Simulation summary

DyKS2 (No. 166) was studied in r2SCAN+rVV10, where its constant-volume specific heat (Cv, 298 K) equals 0.351 kJ/(kg K).

Within r2SCAN+U, VCs2F6 (No. 71) is found to have a constant-volume specific heat (Cv, 298 K) of 0.452 kJ/(kg K).

Within DFT (r2SCAN), HfNF (No. 14) is found to have a constant-volume specific heat (Cv, 298 K) of 0.276 kJ/(kg K).

Within DFT (r2SCAN), Pt3Ca2O8 (No. 12) is found to have a constant-volume specific heat (Cv, 298 K) of 0.305 kJ/(kg K).

Within r2SCAN+rVV10, CsTmCdTe3 (Cmcm) is found to have a constant-volume specific heat (Cv, 298 K) of 0.184 kJ/(kg K).

ordered Ba0.2Ca0.8Se (No. 12) was studied in r2SCAN+rVV10, where its constant-volume specific heat (Cv, 298 K) equals 0.345 kJ/(kg K).

Within DFT (r2SCAN), AgBa2NaO4 (No. 123) is found to have a constant-volume specific heat (Cv, 298 K) of 0.369 kJ/(kg K).

Within DFT (r2SCAN), GaBe2CuSe4 (No. 121) is found to have a constant-volume specific heat (Cv, 298 K) of 0.375 kJ/(kg K).

Ca5SnSe6 (C2/m) was studied in r2SCAN+rVV10, where its constant-volume specific heat (Cv, 298 K) equals 0.361 kJ/(kg K).

plumboselite (Pb3O2(SeO3)) (Cmc21) was studied in r2SCAN+rVV10, where its constant-volume specific heat (Cv, 298 K) equals 0.240 kJ/(kg K).

BeCdTe2 (No. 26) was studied in r2SCAN+rVV10, where its constant-volume specific heat (Cv, 298 K) equals 0.242 kJ/(kg K).

Within DFT (r2SCAN), trirutile-type TiLi2F6 is found to have a constant-volume specific heat (Cv, 298 K) of 1.03 kJ/(kg K).

Within r2SCAN+rVV10, PrOI (No. 129) is found to have a constant-volume specific heat (Cv, 298 K) of 0.235 kJ/(kg K).

CrSc3Mg2S8 (No. 166) was studied in DFT (r2SCAN), where its constant-volume specific heat (Cv, 298 K) equals 0.630 kJ/(kg K).

Tl2MnF5·H2O (No. 63) was studied in r2SCAN+U+rVV10, where its constant-volume specific heat (Cv, 298 K) equals 0.367 kJ/(kg K).

Within r2SCAN+rVV10, BaFrSbS4 (No. 11) is found to have a constant-volume specific heat (Cv, 298 K) of 0.267 kJ/(kg K).

Within r2SCAN+U, FeAlO5P (No. 14) is found to have a constant-volume specific heat (Cv, 298 K) of 0.667 kJ/(kg K).

Within r2SCAN+U, MnVP2O8F2 (No. 2) is found to have a constant-volume specific heat (Cv, 298 K) of 0.697 kJ/(kg K).

Within r2SCAN+rVV10, MoO2Cl2·H2O (Pmn21) is found to have a constant-volume specific heat (Cv, 298 K) of 0.653 kJ/(kg K).

ZnBi2O4 (No. 12) was studied in r2SCAN+rVV10, where its constant-volume specific heat (Cv, 298 K) equals 0.270 kJ/(kg K).

CrB2F8 (No. 15) was studied in r2SCAN+U, where its constant-volume specific heat (Cv, 298 K) equals 0.834 kJ/(kg K).

Tl2SnCl6 (Fm-3m) was studied in r2SCAN+rVV10, where its constant-volume specific heat (Cv, 298 K) equals 0.288 kJ/(kg K).

cubic CsCdCl3 (Pm-3m) was studied in r2SCAN+rVV10, where its constant-volume specific heat (Cv, 298 K) equals 0.343 kJ/(kg K).

Within DFT (r2SCAN), alpha-Y2Si2O7 is found to have a constant-volume specific heat (Cv, 298 K) of 0.539 kJ/(kg K).